Calculated properties

a learned potential, harmonic, on a structure that the potential relaxed and DFT didn't predicts that tetragonal Li4Zn3S5 (P-4m2) has a first phononic band gap edge ratio from a machine-learned interatomic potential (upper/lower, 1 when there is no gap) of 1, a ZPE (MLIP) of 49.5 meV per atom and a MLIP vibrational entropy S_vib at 298 K of 288 J/(mol K). PET-OMat, harmonic, on a structure that the potential relaxed and DFT didn't gives orthorhombic TaVGe2 (Pbam) a first phononic band gap edge ratio from a machine-learned interatomic potential (upper/lower, 1 when there is no gap) of 1, a ZPE (MLIP) of 33.6 meV per atom and a MLIP vibrational entropy S_vib at 298 K of 129.6 J/(mol K). a learned potential, harmonic, on a structure that the potential relaxed and DFT didn't gives CaAu3BiF2 (P21/m) a first phononic band gap edge ratio from a machine-learned interatomic potential (upper/lower, 1 when there is no gap) of 1, a ZPE (MLIP) of 29.4 meV per atom and a MLIP vibrational entropy S_vib at 298 K of 272.3 J/(mol K). PET-MAD, harmonic, on a structure that the potential relaxed and DFT didn't predicts that PtGa2SiS6 (P-1) has a first phononic band gap edge ratio from a machine-learned interatomic potential (upper/lower, 1 when there is no gap) of 1.05, a ZPE (MLIP) of 46.0 meV per atom and a MLIP vibrational entropy S_vib at 298 K of 268 J/(mol K).